r2SCAN+rVV10 gives F-43m GaAs(110) on C2/m Sb2AsS2(20-1) a work of separation of 0.327 J/m², a shortest distance across of 3.21 Å and an interface dipole of -0.302 eV.
DFT-r2SCAN predicts that Al2 N7 Sc5 (R-3m) (+0.5% (0001) biaxial strain) has an energy relative to the unstrained cell of 0.890 meV/atom and a mean in-plane stress, positive in tension of 2.690 GPa.
r2SCAN+U predicts that Fe1 Li1 O6 Si2 (P2_1/c) (for T = 600 K) has a lattice thermal conductivity within one 100 nm grain (a) of 2.0 W/(m K), a lattice thermal conductivity within one 100 nm grain (b) of 2.2 W/(m K) and a lattice thermal conductivity within one 100 nm grain (c) of 3.8 W/(m K).
DFT-r2SCAN predicts that Ca2 Cu1 Pd2 (Immm) has a permittivity at 633 nm (ε1) of -3.0 and a permittivity at 633 nm (ε2) of 11.